Calculated properties

DFT-r2SCAN run on AuCuNi (Cmcm, no. 63) finished: modulus of the copper nuclear quadrupole coupling e²Qq/h = 5.30 MHz, highest pure quadrupole resonance frequency of copper = 2.77 MHz
r²SCAN with spin–orbit coupling run on Bi2LuO4I (P4/mmm, no. 123) finished: a-axis electrical conductivity per relaxation time σ/τ of the undoped material at 900 K = 0.0024 ×10¹⁸ per Ω m s, σ_cc/τ at zero doping and T = 900 K = 0.00075 ×10¹⁸ per Ω m s
DFT-r2SCAN run on InCuSr2O3S (P4/nmm, no. 129) finished: avg. Bader charge (Sr) = 1.58 e, avg. Bader charge (Cu) = 0.42 e, avg. Bader charge (In) = 1.87 e, avg. Bader charge (O) = -1.43 e, avg. Bader charge (S) = -1.17 e
r²SCAN+rVV10 run on amorphous SiB2.524N1.238 (2.115 g/cm3) (remark: a learned potential made the glass) finished: Cahill–Pohl κ_min at 300 K = 1.5 W/(m K), Cahill–Pohl κ_min(T → ∞) = 2.1 W/(m K), speed of sound (longitudinal) = 9.32 km s⁻¹, transverse sound velocity = 5.40 km s⁻¹
r²SCAN+rVV10 with HSE06 band edges run on AlYBa2Se5 (P-1, no. 2), Va_Al, Δμ at the growth limit of lowest defect ΔH_f (remark: further charges may be stable) finished: charge-state +1 formation energy (E_F at the VB maximum) = 0.88 eV, charge-state 0 formation energy (E_F at the VB maximum) = 1.82 eV, charge-state -1 formation energy (E_F at the VB maximum) = 2.75 eV, charge-state -2 formation energy (E_F at the VB maximum) = 4.25 eV, charge-state -3 formation energy (E_F at the VB maximum) = 6.12 eV
DFT-r2SCAN run on W2ZnMo3V6 (Immm, no. 71) (remark: without LO-TO splitting) finished: highest Γ-point phonon frequency = 312 1/cm
r²SCAN+U run on TiMnO3 (R-3c, no. 167) finished: avg. Bader charge (Mn) = 1.54 e, avg. Bader charge (Ti) = 2.40 e, avg. Bader charge (O) = -1.31 e
r²SCAN+rVV10 run on C14H19NO4 (P2_1, no. 4) finished: N 2p orbital occupancy per atom = 3.7, N 2p-band center vs. VBM (occupied states) = -5.25 eV
DFT-r2SCAN run on RhCoS3 (R-3, no. 148) finished: ΔH_f = -0.6 eV/atom
DFT-r2SCAN run on TiGe (Pnma) finished: bulk modulus = 136 GPa
DFT-PBEsol run on La2Si2Te (R-3m) finished: density ρ = 6.023 g/cc, mean distance to the closest neighbouring atom = 2.866 Å, a = 4.188 Å, unit-cell edge length c = 25.13 Å, average Si-site bond length (3 nearest neighbors) = 2.421 Å
DFT-r2SCAN run on La2GeP (Cmcm, no. 63) finished: phonon MFP at 50% of cumulative κ_L at 300 K from the Boltzmann transport equation with r2SCAN = 34.0 nm, τ_4ph⁻¹/τ_tot⁻¹ for heat-carrying modes (r2SCAN-BTE, T = 300 K) = 11.1 %